With r²SCAN, we obtain for Ca3CuGe3 (C2/m) a permittivity at 633 nm (ε1) of 13 and a permittivity at 633 nm (ε2) of 13.

Calculations on Li2Pd (No. 191) with r²SCAN yield a permittivity at 633 nm (ε1) of 0.13 and a permittivity at 633 nm (ε2) of 15.

With r²SCAN, we obtain for InRu4Y5 (No. 123) a permittivity at 633 nm (ε1) of -1.9 and a permittivity at 633 nm (ε2) of 13.

Calculations on RhRu4Zr5 (No. 123) with r²SCAN yield a permittivity at 633 nm (ε1) of 1.8 and a permittivity at 633 nm (ε2) of 19.

Calculations on MgNi5P3 (Cmcm) with r²SCAN yield a permittivity at 633 nm (ε1) of -2.6 and a permittivity at 633 nm (ε2) of 19.

Calculations on CHf3Te (No. 63) with r²SCAN yield a permittivity at 633 nm (ε1) of 0.40 and a permittivity at 633 nm (ε2) of 17.

Calculations on GeSSb (No. 12) with r²SCAN+rVV10 yield a permittivity at 633 nm (ε1) of 8.4 and a permittivity at 633 nm (ε2) of 5.1.

With r²SCAN, we obtain for FeN4Ti6 (No. 63) a permittivity at 633 nm (ε1) of -1.3 and a permittivity at 633 nm (ε2) of 21.

With r²SCAN, we obtain for Ge2LiPtY (No. 119) a permittivity at 633 nm (ε1) of 3.3 and a permittivity at 633 nm (ε2) of 13.

Calculations on La4Ni2Ag5 (P2/m) with r²SCAN yield a permittivity at 633 nm (ε1) of -4.0 and a permittivity at 633 nm (ε2) of 16.

Calculations on YIrPtGe2 (P4/nmm) with r²SCAN yield a permittivity at 633 nm (ε1) of -2.1 and a permittivity at 633 nm (ε2) of 17.

Calculations on ordered BaPt3Sb0.5P0.5 (No. 12) with r²SCAN yield a permittivity at 633 nm (ε1) of -0.08 and a permittivity at 633 nm (ε2) of 19.

With r²SCAN, we obtain for Cu4MgSb2 (No. 136) a permittivity at 633 nm (ε1) of 1.7 and a permittivity at 633 nm (ε2) of 27.

With r²SCAN, we obtain for In4MgRh (No. 140) a permittivity at 633 nm (ε1) of -2.0 and a permittivity at 633 nm (ε2) of 21.

Calculations on CuPt2Te4 (No. 65) with r²SCAN+rVV10 yield a permittivity at 633 nm (ε1) of 4.2 and a permittivity at 633 nm (ε2) of 16.

With r²SCAN, we obtain for RhSr2 (No. 62) a permittivity at 633 nm (ε1) of -0.25 and a permittivity at 633 nm (ε2) of 13.

Calculations on LaNiRhGaSb (P4/nmm) with r²SCAN yield a permittivity at 633 nm (ε1) of -0.64 and a permittivity at 633 nm (ε2) of 18.

Calculations on Mg4Pd2Zn3 (No. 164) with r²SCAN yield a permittivity at 633 nm (ε1) of -5.6 and a permittivity at 633 nm (ε2) of 24.

With r²SCAN, we obtain for Cu3Ga8Pd (No. 221) a permittivity at 633 nm (ε1) of -7.9 and a permittivity at 633 nm (ε2) of 19.

With r²SCAN, we obtain for AuCu6Ge (No. 187) a permittivity at 633 nm (ε1) of -16 and a permittivity at 633 nm (ε2) of 13.

With r²SCAN, we obtain for Be13Pa (No. 226) a permittivity at 633 nm (ε1) of 7.6 and a permittivity at 633 nm (ε2) of 21.

With r²SCAN, we obtain for Ca2Au5Si (I4mm) a permittivity at 633 nm (ε1) of -9.4 and a permittivity at 633 nm (ε2) of 15.

Calculations on AuSb3Zr2 (No. 115) with r²SCAN yield a permittivity at 633 nm (ε1) of 0.08 and a permittivity at 633 nm (ε2) of 16.

Calculations on In2KMg3 (No. 71) with r²SCAN yield a permittivity at 633 nm (ε1) of 2.1 and a permittivity at 633 nm (ε2) of 27.

Calculations on CoCuNNi2 (No. 123) with r²SCAN yield a permittivity at 633 nm (ε1) of -1.3 and a permittivity at 633 nm (ε2) of 13.

With r²SCAN, we obtain for Al3BaZn3 (No. 11) a permittivity at 633 nm (ε1) of -9.3 and a permittivity at 633 nm (ε2) of 29.

With r²SCAN, we obtain for AgCu2Ga2 (No. 65) a permittivity at 633 nm (ε1) of -13 and a permittivity at 633 nm (ε2) of 18.

With r²SCAN, we obtain for B2 CaTl a permittivity at 633 nm (ε1) of -12 and a permittivity at 633 nm (ε2) of 5.7.

With r²SCAN+rVV10, we obtain for CTe2Y3 (No. 71) a permittivity at 633 nm (ε1) of 12 and a permittivity at 633 nm (ε2) of 4.2.

With r²SCAN, we obtain for Sc3Zr (No. 194) a permittivity at 633 nm (ε1) of 1.6 and a permittivity at 633 nm (ε2) of 24.

With r²SCAN, we obtain for URuAl (P-62m) a permittivity at 633 nm (ε1) of 4.9 and a permittivity at 633 nm (ε2) of 27.

With r²SCAN, we obtain for BaIn2Pt2 (No. 139) a permittivity at 633 nm (ε1) of -10 and a permittivity at 633 nm (ε2) of 11.